Formula; Symmetry; Case; Method; Remark; Surface ionisation energy (DD-RSH-CAM) [eV]; Surface electron affinity (EA) from the DD-RSH-CAM hybrid functional [eV]
MgAl2SiN4; Pmn2_1, No. 31; (100) surface; DD-RSH-CAM, as a correction to r²SCAN; from the mean of two faces 0.8 eV apart; 7.27; 0.68
NiAs-type MgTe; P63/mmc; (11-20) surface; DD-RSH-CAM, as a correction to r²SCAN+rVV10; -; 5.68; 4.00